Calculated properties

Nb2CN (P3m1) was studied in PET-OMat-S (machine-learned potential), where its volume of the conventional unit cell (Z = 1) equals 55.92 Å³.
Zn5S3SeTe (R3m) was studied in HSE06, where its volume of the conventional unit cell (hexagonal axes) equals 668.6 Å³, its number of formula units Z equals 3 and its volume per atom equals 22.29 Å³.
Within r²SCAN, Cu$_{2}$HgSiS$_{2}$TeSe (P1) is found to have a volume of the conventional unit cell of 176.7 Å³, a number of atoms in the cell of 8 and a volume per atom of 22.09 Å³.
the mercury oxide Hg$_{2}$O (Pn$\bar{3}$m) was studied in LDA, where its volume of the conventional unit cell (6 atoms) equals 131.2 Å³.
Within r²SCAN, the manganese platinum oxide MnPtO$_{4}$ (Fdd2) is found to have a volume of the conventional unit cell (Z = 8) of 478.1 Å³.
Within r2SCAN+rVV10, ullmannite-type IrSbSe (P2$_{1}$3) is found to have a volume of the conventional unit cell of 239.0 Å³, a number of atoms in the cell of 12 and a volume per atom of 19.92 Å³.
LuAu$_{3}$ intermetallic (Pmmn) was studied in r2SCAN+rVV10, where its volume of the conventional unit cell (8 atoms) equals 149.6 Å³ and its volume per atom equals 18.70 Å³.
Within r2SCAN+U, the cesium cobalt oxide Cs$_{2}$CoO$_{3}$ (C2/m) is found to have a volume of the conventional unit cell of 527.5 Å³ and a number of formula units Z of 4.
IrSn$_{2}$ intermetallic (P4$_{2}$/mnm) was studied in PET-OMat-S (machine-learned potential), where its volume of the conventional unit cell (6 atoms) equals 152.2 Å³ and its volume per atom equals 25.37 Å³.
AuHf15Ti7NbO48 (Cmm2) was studied in r²SCAN, where its volume of the conventional unit cell (144 atoms) equals 1719 Å³ and its volume per atom equals 11.94 Å³.
the gold phosphide AuP (Imma) was studied in r²SCAN, where its volume of the conventional unit cell equals 182.5 Å³ and its number of formula units Z equals 4.
Within PET-OMat-S (machine-learned potential), Al$_{4}$N$_{3}$P (Amm2) is found to have a volume of the conventional unit cell of 205.9 Å³, a number of atoms in the cell of 16 and a volume per atom of 12.87 Å³.
Within LDA+U, seifertite (SiO$_{2}$) (Pbcn) is found to have a volume of the conventional unit cell of 91.04 Å³ and a number of atoms in the cell of 12.
Within LDA, Ti2SnAsTe2 (P-4m2) is found to have a volume of the conventional unit cell (6 atoms) of 120.4 Å³.
Within PET-MAD-S 1.6 (machine-learned potential), the strontium indium sulfide SrIn$_{2}$S$_{4}$ (I422) is found to have a volume of the conventional unit cell (Z = 2) of 367.3 Å³ and a volume per atom of 26.24 Å³.
Within SevenNet-l3i5 (machine-learned potential), Ag$_{2}$ZnSiTe$_{4}$ (I$\bar{4}$2m) is found to have a volume of the conventional unit cell of 493.0 Å³, a number of formula units Z of 2 and a volume per atom of 30.81 Å³.